Simulation summary

Formula  Space group  Functional  ε_1 at 633 nm  Imaginary dielectric function ε_2(633 nm)
AgNi2Se3  P-3m1  r²SCAN  1.7  22